Computed values

## orthorhombic Cs2MnNbSe4 (Fddd, no. 70)
r²SCAN+rVV10 results
site-resolved magnetic moment (Mn): 3.94 μB
site-resolved magnetic moment (Nb): -0.26 μB

## TlCuNpBr6 (P-31c)
r²SCAN+U+rVV10 results
site-resolved magnetic moment (Np): 3.00 μB

## tetragonal Ti2TaAuC (P4/mmm, no. 123)
r²SCAN results
site-resolved magnetic moment (Ti): 0.23 μB
site-resolved magnetic moment (Ta): 0.10 μB
site-resolved magnetic moment (Au): 0.04 μB

## cubic Sc12Co6Rh (Im-3, no. 204)
r²SCAN results
site-resolved magnetic moment (Sc): -0.14 μB
site-resolved magnetic moment (Co): 0.77 μB
site-resolved magnetic moment (Rh): 0.05 μB

## GdNiIn2 (Cmcm)
r²SCAN results
site-resolved magnetic moment (Gd): 7.14 μB
site-resolved magnetic moment (Ni): -0.11 μB

## cubic Am2Sn2O7 (Fd-3m, no. 227)
r²SCAN results
site-resolved magnetic moment (Am): 5.40 μB

## tetragonal Sr4Fe3RuO12 (P4/mmm, no. 123)
r²SCAN results
site-resolved magnetic moment (Ru): -1.33 μB

## rhombohedral Pu7AsBr12 (R-3, no. 148)
r²SCAN+U results
site-resolved magnetic moment (As): -0.15 μB

## UFe2Zn20 (Fd-3m)
r²SCAN results
site-resolved magnetic moment (U): 2.39 μB

## monoclinic NaVMo2O8 (C2/m, no. 12)
r²SCAN+U results
site-resolved magnetic moment (V): 1.50 μB
site-resolved magnetic moment (Mo): 0.04 μB

## tetragonal TiFe6Ga (P4/mmm, no. 123)
r²SCAN results
site-resolved magnetic moment (Ti): -0.94 μB
site-resolved magnetic moment (Ga): -0.14 μB

## monoclinic YMgFe (C2/m, no. 12)
r²SCAN results
site-resolved magnetic moment (Y): -0.19 μB
site-resolved magnetic moment (Fe): 2.48 μB